First-principles data

Task: estimate the r²SCAN result for AuRh3Y4 [P4/mmm, No. 123].
Answer: unit cell volume (8 atoms) 165.9 Å³

Task: estimate the r2SCAN+D3(BJ) result for 2H-SnS2 [P-3m1].
Answer: unit cell volume 69.04 Å³, number of formula units Z 1 and volume per atom 23.01 Å³

Task: estimate the r²SCAN result for MoTiN2 [P6_3/mmc, No. 194].
Answer: volume of the unit cell 78.44 Å³, number of formula units Z 2 and volume per atom 9.805 Å³

Task: estimate the HSE12s result for YLaSeTe [R3m, No. 160].
Answer: cell volume V (hexagonal axes, Z = 3) 342.7 Å³ and volume per atom 28.56 Å³

Q: What does GGA-PBEsol give for PaTlO4 [R-3m, No. 166]?
A: The cell volume (hexagonal axes, Z = 3) is 237.1 Å³ and the volume per atom is 13.17 Å³.

Task: estimate the GGA-PBEsol result for AlIn3P4 [P-43m].
Answer: cell volume V 192.1 Å³, number of atoms in the cell 8 and volume per atom 24.02 Å³

Q: What does PBEsol0+SOC give for Zn3Hg2Pb2Te7 [R3m, No. 160]?
A: The unit cell volume (hexagonal axes, Z = 3) is 1428 Å³ and the volume per atom is 33.99 Å³.

Q: What does r²SCAN give for Ca2PdGa12 [P4/mmm]?
A: The unit cell volume is 288.9 Å³, the number of formula units Z is 1 and the volume per atom is 19.26 Å³.

Task: estimate the r²SCAN result for CuAl3P2S2 [P-4m2].
Answer: unit cell volume (8 atoms) 155.5 Å³ and volume per atom 19.44 Å³

Q: What does PBEsol0 give for OsRbCsO4 [I-4, No. 82]?
A: The volume of the unit cell is 369.1 Å³ and the number of formula units Z is 2.

Task: estimate the r²SCAN result for ZrTi3Si3Ge [Pm].
Answer: volume of the unit cell 126.6 Å³ and number of atoms in the cell 8

Q: What does GGA-PBEsol give for ordered TiSi0.75Ge0.25Se [I-42m, No. 121]?
A: The unit cell volume is 382.3 Å³ and the number of atoms in the cell is 24.

Q: What does PET-MAD-S 1.6+D3(BJ) (machine-learned potential) give for half-Heusler TiPtGe [F-43m]?
A: The unit-cell volume (12 atoms) is 207.4 Å³ and the volume per atom is 17.29 Å³.

Task: estimate the r²SCAN result for Ni12CoMn3 [P4/mmm, No. 123].
Answer: cell volume 176.9 Å³, number of atoms in the cell 16 and volume per atom 11.06 Å³

Task: estimate the PET-OMat-S (machine-learned potential) result for Au2InSn [P4/mmm] (remark: doubtful: it relaxed to a cell whose proportions differ from the given one's by over 8%).
Answer: conventional cell volume 88.75 Å³ and number of atoms in the cell 4

Q: What does r²SCAN give for Mg3Al3Si2TaO14 [P321, No. 150]?
A: The unit-cell volume (23 atoms) is 243.2 Å³ and the volume per atom is 10.57 Å³.

Task: estimate the r²SCAN result for TiCuSr2Se5 [Cmc2_1, No. 36].
Answer: cell volume 877.7 Å³ and number of formula units Z 4

Q: What does r²SCAN give for Zn2LuBaGe2 [P-3m1, No. 164]?
A: The conventional cell volume is 137.8 Å³ and the number of formula units Z is 1.

Task: estimate the r²SCAN result for BeCaO2 [P2_12_12_1, No. 19].
Answer: volume of the unit cell 161.3 Å³ and number of atoms in the cell 16

Q: What does GGA-PBEsol give for BeHg2Te3 [P3m1, No. 156]?
A: The cell volume V (Z = 1) is 181.8 Å³.

Q: What does r²SCAN give for TiSn2Ba3O9 [P4/mmm, No. 123]?
A: The unit-cell volume (Z = 1) is 205.4 Å³ and the volume per atom is 13.70 Å³.

Task: estimate the GGA-PBE result for NaSi [Pm-3m, No. 221].
Answer: cell volume 40.91 Å³ and number of formula units Z 1

Q: What does r2SCAN+rVV10 give for FeC4PH12Br4 [F-43m]?
A: The cell volume is 1312 Å³, the number of formula units Z is 4 and the volume per atom is 14.91 Å³.

Task: estimate the r²SCAN result for Ni3Pd2AuSe8 [R3m].
Answer: cell volume V (hexagonal axes, Z = 3) 828.2 Å³

Task: estimate the PBE0 result for cubic V4GaS8.
Answer: volume of the conventional unit cell (Z = 4) 964.6 Å³ and volume per atom 18.55 Å³

Task: estimate the rev-vdW-DF2 result for GeZnSSe [P-6m2, No. 187].
Answer: unit cell volume 213.3 Å³, number of atoms in the cell 8 and volume per atom 26.66 Å³

Task: estimate the r²SCAN result for CaSi2S5 [C2/m].
Answer: volume of the unit cell (64 atoms) 1732 Å³

Q: What does GGA-PBEsol give for LiMgHgAs [F-43m]?
A: The cell volume is 299.3 Å³ and the number of formula units Z is 4.

Task: estimate the MACE-MPA-0 (machine-learned potential) result for Co2GeSi [P21].
Answer: cell volume 92.31 Å³ and number of atoms in the cell 8

Task: estimate the r²SCAN result for CSi3 [P-4m2].
Answer: unit cell volume 58.79 Å³ and number of formula units Z 1

Task: estimate the GGA-PBEsol result for NiCoHfSi2 [C2/m, No. 12].
Answer: volume of the unit cell (Z = 4) 263.7 Å³

Task: estimate the GGA-PBE result for AlMoNbTi [F-43m, No. 216].
Answer: unit cell volume 263.5 Å³, number of formula units Z 4 and volume per atom 16.47 Å³